Th5GeSb4 (I4/m) / r²SCAN+rVV10 / real permittivity ε′ at 633 nm 8.8 / imaginary permittivity ε″ at 633 nm 6.6
NiCo3Se8 (C2/m) / r²SCAN+rVV10 / real permittivity ε′ at 633 nm 0.42 / imaginary permittivity ε″ at 633 nm 17
Sc5MgCo4 (P4/mmm) / r2SCAN / real permittivity ε′ at 633 nm 5.2 / imaginary permittivity ε″ at 633 nm 15
Y2RhPtIn4 (Amm2) / r2SCAN / real permittivity ε′ at 633 nm -0.69 / imaginary permittivity ε″ at 633 nm 18
Ti5MnIr4 (P4/mmm) / r2SCAN / real permittivity ε′ at 633 nm 14 / imaginary permittivity ε″ at 633 nm 29
Y3RuAu2 (P4/mmm) / r2SCAN / real permittivity ε′ at 633 nm -1.9 / imaginary permittivity ε″ at 633 nm 12
TaVB2 (Amm2) / r2SCAN / real permittivity ε′ at 633 nm -0.80 / imaginary permittivity ε″ at 633 nm 20
Sr2Pt3Al4Si (P-4m2) / r2SCAN / real permittivity ε′ at 633 nm -11 / imaginary permittivity ε″ at 633 nm 21
KMo3Te3 (P6_3/m) / r²SCAN+rVV10 / real permittivity ε′ at 633 nm 15 / imaginary permittivity ε″ at 633 nm 8.0
YTaFe4 (F-43m) / r2SCAN / real permittivity ε′ at 633 nm -0.56 / imaginary permittivity ε″ at 633 nm 30
YNiAuSi2 (I-4m2) / r2SCAN / real permittivity ε′ at 633 nm 2.4 / imaginary permittivity ε″ at 633 nm 12
SrZrZn4 (P6/mmm) / r2SCAN / real permittivity ε′ at 633 nm 5.9 / imaginary permittivity ε″ at 633 nm 19